## Sr2ZrMnO6 in Fm-3m
DFT-r2SCAN results
remark: not the ground state
conventional cell volume: 495.5 Å³
number of atoms in the cell: 40

## Pb2SnTiO6 in P4mm, #99
MACE-MPA-0 (machine-learned potential) results
unit-cell volume: 147.9 Å³
number of formula units Z: 1